| Crystal | Space group | Theory | Remark | Second-harmonic coefficient (d33) [pm/V] | Second-harmonic coefficient (d31) [pm/V] |
|---|---|---|---|---|---|
| HfZrO4 | I4_1md | r2SCAN meta-GGA | signs depend on the cell's orientation | -0.05 | -0.03 |